Computed values

According to r2SCAN+rVV10, Ti5Si3(0001) on top of IrGe4(10-10) has a work of separation of 3.45 J/m², a shortest distance across of 2.40 Å and a contact potential of -1.70 eV.

At the r2SCAN+rVV10 level, V3Sn(100) on top of Au(111) shows a work of separation of 2.86 J/m², a shortest distance across of 2.49 Å and a contact potential of -1.56 eV.